Simulation summary

Q: What does r2SCAN with HSE06 band edges give for a GdSi/BeTe(110) Schottky junction (remark: this method failed a lab check: a barrier's change between two contacts on one III–V crystal; this method failed a lab check: a barrier's change between two nitrides or other such compounds on Si or Ge; 4f levels left out)?
A: The n-type Schottky barrier height is 1.36 eV and the p-type Schottky barrier height is 1.05 eV.

Task: estimate the r2SCAN+rVV10 with HSE06 band edges result for the Pt(100)/MoSe$_{2}$ monolayer junction (remark: this method failed a lab check: a barrier's change between two contacts, against spectra).
Answer: n-type Schottky barrier height 0.981 eV and p-type Schottky barrier height 0.824 eV

Task: estimate the r2SCAN+rVV10 with HSE06 band edges result for Ga(010)/LiNbO$_{3}$(11$\bar{2}$0).
Answer: n-type Schottky barrier height 0.619 eV

Task: estimate the r2SCAN+rVV10 with HSE06 band edges result for ZrN(100)/Ga$_{2}$AsP(100) [zincblende (110)] (remark: this method failed a lab check: a barrier's change between two metals on one substrate).
Answer: n-type Schottky barrier height 1.19 eV and p-type Schottky barrier height 0.574 eV

Q: What does r2SCAN+rVV10 with HSE06 band edges give for tetragonal YSi$_{2}$(103)/InS(010) (remark: this method failed a lab check: a barrier's change between two metals on one substrate)?
A: The n-type Schottky barrier height is 0.62 eV and the p-type Schottky barrier height is 1.27 eV.

Q: What does r2SCAN+rVV10 with HSE06 band edges give for Ru$_{5}$Si$_{3}$(110)/CaI$_{2}$(0001) (remark: this method failed a lab check: a barrier's change between two metals on one substrate)?
A: The n-type Schottky barrier height is 1.70 eV and the p-type Schottky barrier height is 2.57 eV.

Q: What does r2SCAN with HSE06 band edges give for a ScNi/3C-SiC(001) Schottky junction (remark: this method failed its lab check)?
A: The n-type Schottky barrier height is 0.56 eV and the p-type Schottky barrier height is 1.66 eV.

Task: estimate the r2SCAN with HSE06 band edges result for a RuO$_{2}$/GaAs(110) Schottky junction (remark: this method failed a lab check: a barrier's change between two contacts on one III–V crystal; this method failed a lab check: a barrier's change between two nitrides or other such compounds on Si or Ge).
Answer: n-type Schottky barrier height 0.93 eV and p-type Schottky barrier height 0.29 eV
Experiment gives RuO2 on GaAs a Schottky barrier for electrons of 0.7 eV (n-type).

Task: estimate the r2SCAN with HSE06 band edges result for an AuZn/GaN(000$\bar{1}$) Schottky junction (remark: this method failed its lab check).
Answer: n-type Schottky barrier height 1.79 eV and p-type Schottky barrier height 1.36 eV

Q: What does r2SCAN+rVV10 with HSE06 band edges give for ScAl$_{3}$(100)/As$_{2}$Te$_{3}$(100) (remark: this method failed a lab check: a barrier's change between two metals on one substrate)?
A: The n-type Schottky barrier height is 0.190 eV and the p-type Schottky barrier height is 0.475 eV.

Q: What does r2SCAN+rVV10 with HSE06 band edges give for Au(111)/corundum-type Al$_{2}$O$_{3}$(0001)?
A: The n-type Schottky barrier height is 5.96 eV.
In the lab, Au on Al2O3 (amorphous) shows a Schottky barrier for electrons of 4.1 eV (ALD film on (100) Si, not crystallized, internal photoemission).

Task: estimate the r2SCAN+rVV10 with HSE06 band edges result for Pt$_{2}$Te$_{3}$(0001)/Se(10$\bar{1}$0) (remark: this method failed a lab check: a barrier's change between two metals on one substrate).
Answer: n-type Schottky barrier height 0.81 eV and p-type Schottky barrier height 0.77 eV

Task: estimate the r2SCAN+rVV10 with HSE06 band edges result for P63/mmc Nb2AlC(0001) on P-4m2 Ga2AsP(112) [zincblende (110)] (remark: this method failed a lab check: a barrier's change between two metals on one substrate).
Answer: n-type Schottky barrier height 0.848 eV and p-type Schottky barrier height 0.912 eV

Q: What does r2SCAN+rVV10 with HSE06 band edges give for MoSi$_{2}$(101)/CaCN$_{2}$(01$\bar{1}$2) (remark: this method failed a lab check: a barrier's change between two metals on one substrate)?
A: The n-type Schottky barrier height is 2.13 eV and the p-type Schottky barrier height is 2.73 eV.

Task: estimate the r2SCAN+rVV10 with HSE06 band edges result for the Rh(111)/GaS monolayer junction (remark: this method failed a lab check: a barrier's change between two contacts, against spectra).
Answer: n-type Schottky barrier height 1.002 eV and p-type Schottky barrier height 2.273 eV

Q: What does r2SCAN with HSE06 band edges give for a VNi$_{2}$Ga/AlN(000$\bar{1}$) Schottky junction (remark: this method failed its lab check)?
A: The n-type Schottky barrier height is 2.53 eV and the p-type Schottky barrier height is 3.08 eV.